r2SCAN run on Al₅In₃Ba₂ (P4̄m2) finished: E_hull = 22 meV/atom, E_coh per atom = 3.27 eV atom⁻¹, total density of states (TDOS) at EF = 0.22 per eV per atom, unrenormalised electronic heat capacity coefficient = 5.2 mJ/(mol K²), volumetric mass density = 4.82 g cm⁻³
r2SCAN run on HfScGe (P4/nmm) finished: E_hull = 79 meV/atom, E_coh per atom = 5.45 eV atom⁻¹, total density of states (TDOS) at EF = 0.55 per eV per atom, unrenormalised electronic heat capacity coefficient = 3.87 mJ/(mol K²), volumetric mass density = 8.01 g cm⁻³, formation energy with SOC = -0.697 eV atom⁻¹
r2SCAN run on Cu₃Si (tricopper silicide) (C2/m) finished: E_hull = 75 meV/atom, E_coh per atom = 4.09 eV atom⁻¹, total density of states (TDOS) at EF = 0.24 per eV per atom, unrenormalised electronic heat capacity coefficient = 2.28 mJ/(mol K²), volumetric mass density = 7.79 g cm⁻³
r2SCAN run on FeHf₂P (P2₁/m) finished: E_hull = 112 meV/atom, E_coh per atom = 5.97 eV atom⁻¹, total density of states (TDOS) at EF = 0.40 per eV per atom, unrenormalised electronic heat capacity coefficient = 3.76 mJ/(mol K²), volumetric mass density = 11.18 g cm⁻³, formation energy with SOC = -0.775 eV atom⁻¹
r2SCAN run on NiTaHfP (P2₁/m) finished: E_hull = 43 meV/atom, E_coh per atom = 6.48 eV atom⁻¹, total density of states (TDOS) at EF = 0.63 per eV per atom, unrenormalised electronic heat capacity coefficient = 5.92 mJ/(mol K²), volumetric mass density = 12.35 g cm⁻³, formation energy with SOC = -0.890 eV atom⁻¹
r2SCAN run on HfFeNiAl (F-43m) finished: E_hull = 88 meV/atom, E_coh per atom = 5.25 eV atom⁻¹, total density of states (TDOS) at EF = 0.42 per eV per atom, unrenormalised electronic heat capacity coefficient = 4.00 mJ/(mol K²), volumetric mass density = 9.58 g cm⁻³, formation energy with SOC = -0.434 eV atom⁻¹
r2SCAN run on Mn5Rh6Ge (Immm) finished: E_hull = 0.0 meV/atom, E_coh per atom = 4.90 eV atom⁻¹, total density of states (TDOS) at EF = 0.43 per eV per atom, unrenormalised electronic heat capacity coefficient = 12.2 mJ/(mol K²), volumetric mass density = 9.58 g cm⁻³
r2SCAN run on Zn₆Au₄Sc (P6̄m2) finished: E_hull = 71 meV/atom, E_coh per atom = 2.71 eV atom⁻¹, total density of states (TDOS) at EF = 0.38 per eV per atom, unrenormalised electronic heat capacity coefficient = 9.8 mJ/(mol K²), volumetric mass density = 10.76 g cm⁻³, formation energy with SOC = -0.315 eV atom⁻¹
r2SCAN run on Zr8C4O (P-4m2) finished: E_hull = 73 meV/atom, E_coh per atom = 7.13 eV atom⁻¹, total density of states (TDOS) at EF = 0.42 per eV per atom, unrenormalised electronic heat capacity coefficient = 13.0 mJ/(mol K²), volumetric mass density = 6.40 g cm⁻³
r2SCAN run on Al₂Cu₂Ni₂VHf (P4̄m2) finished: E_hull = 67 meV/atom, E_coh per atom = 4.79 eV atom⁻¹, total density of states (TDOS) at EF = 0.29 per eV per atom, unrenormalised electronic heat capacity coefficient = 5.52 mJ/(mol K²), volumetric mass density = 8.29 g cm⁻³, formation energy with SOC = -0.380 eV atom⁻¹
r2SCAN run on In₃AgPd₂YLa₂ (Amm2) finished: E_hull = 18 meV/atom, E_coh per atom = 4.12 eV atom⁻¹, total density of states (TDOS) at EF = 0.58 per eV per atom, unrenormalised electronic heat capacity coefficient = 12.33 mJ/(mol K²), volumetric mass density = 7.96 g cm⁻³
r2SCAN run on AgPtY (Cmcm) finished: E_hull = 20 meV/atom, E_coh per atom = 5.10 eV atom⁻¹, total density of states (TDOS) at EF = 0.39 per eV per atom, unrenormalised electronic heat capacity coefficient = 2.73 mJ/(mol K²), volumetric mass density = 10.63 g cm⁻³, formation energy with SOC = -0.855 eV atom⁻¹
r2SCAN run on ScZrTi (P-3m1) finished: E_hull = 83 meV/atom, E_coh per atom = 4.72 eV atom⁻¹, total density of states (TDOS) at EF = 0.82 per eV per atom, unrenormalised electronic heat capacity coefficient = 5.76 mJ/(mol K²), volumetric mass density = 4.68 g cm⁻³
r2SCAN run on Zn₂Cu₂Ti₂Zr (C2/m) finished: E_hull = 96 meV/atom, E_coh per atom = 3.83 eV atom⁻¹, total density of states (TDOS) at EF = 0.60 per eV per atom, unrenormalised electronic heat capacity coefficient = 9.80 mJ/(mol K²), volumetric mass density = 6.86 g cm⁻³
r2SCAN run on Y₄Ca₃S₈ (C2/m) finished: E_hull = 21 meV/atom, E_coh per atom = 5.48 eV atom⁻¹, total density of states (TDOS) at EF = 0.23 per eV per atom, unrenormalised electronic heat capacity coefficient = 8.2 mJ/(mol K²), volumetric mass density = 3.49 g cm⁻³
r²SCAN+rVV10 run on Y6BiSb3Se2 (C2/m) finished: E_hull = 13 meV/atom, E_coh per atom = 5.11 eV atom⁻¹, total density of states (TDOS) at EF = 0.30 per eV per atom, unrenormalised electronic heat capacity coefficient = 8.5 mJ/(mol K²), volumetric mass density = 6.28 g cm⁻³, formation energy with SOC = -1.570 eV atom⁻¹
r2SCAN run on MgDy₂Ge₂ (P4/mbm) finished: E_hull = 0.0 meV/atom, total density of states (TDOS) at EF = 0.26 per eV per atom, unrenormalised electronic heat capacity coefficient = 3.00 mJ/(mol K²), volumetric mass density = 7.42 g cm⁻³
r2SCAN run on CuPt₂Ti₂ (P4/mbm) finished: E_hull = 145 meV/atom, E_coh per atom = 5.59 eV atom⁻¹, total density of states (TDOS) at EF = 0.62 per eV per atom, unrenormalised electronic heat capacity coefficient = 7.35 mJ/(mol K²), volumetric mass density = 11.48 g cm⁻³, formation energy with SOC = -0.663 eV atom⁻¹
r2SCAN run on IrGe₁₃Si₁₇P (Pm) finished: E_hull = 78 meV/atom, E_coh per atom = 4.38 eV atom⁻¹, total density of states (TDOS) at EF = 0.08 per eV per atom, unrenormalised electronic heat capacity coefficient = 6.1 mJ/(mol K²), volumetric mass density = 4.08 g cm⁻³, formation energy with SOC = 0.004 eV atom⁻¹
r2SCAN run on Rh₂CoSe₂ (Ibam) finished: E_hull = 153 meV/atom, E_coh per atom = 4.33 eV atom⁻¹, total density of states (TDOS) at EF = 0.44 per eV per atom, unrenormalised electronic heat capacity coefficient = 5.20 mJ/(mol K²), volumetric mass density = 9.36 g cm⁻³
r2SCAN run on YNbNi10 (Pmmm) finished: E_hull = 88 meV/atom, E_coh per atom = 4.91 eV atom⁻¹, total density of states (TDOS) at EF = 0.78 per eV per atom, unrenormalised electronic heat capacity coefficient = 22.1 mJ/(mol K²), volumetric mass density = 8.43 g cm⁻³
r2SCAN run on AlNbTa₂B₈ (P6/mmm) finished: E_hull = 72 meV/atom, E_coh per atom = 6.83 eV atom⁻¹, total density of states (TDOS) at EF = 0.24 per eV per atom, unrenormalised electronic heat capacity coefficient = 6.8 mJ/(mol K²), volumetric mass density = 8.71 g cm⁻³, formation energy with SOC = -0.538 eV atom⁻¹
r2SCAN run on InPdSc₂ (P4/mmm) finished: E_hull = 29 meV/atom, E_coh per atom = 4.36 eV atom⁻¹, total density of states (TDOS) at EF = 0.60 per eV per atom, unrenormalised electronic heat capacity coefficient = 5.68 mJ/(mol K²), volumetric mass density = 6.39 g cm⁻³
r2SCAN run on HfPTe (Immm) finished: E_hull = 47 meV/atom, E_coh per atom = 4.96 eV atom⁻¹, total density of states (TDOS) at EF = 0.07 per eV per atom, unrenormalised electronic heat capacity coefficient = 0.51 mJ/(mol K²), volumetric mass density = 8.23 g cm⁻³, formation energy with SOC = -0.955 eV atom⁻¹